Calculated properties

Within DFT-HSE06, SrMgSi in F-43m (remark: doubtful: it includes the strain energy of another functional's geometry) is found to have a formation energy referenced to the Fm$\bar{3}$m phases of Mg$_2$Si and Sr$_2$Si of 1.340 meV per atom.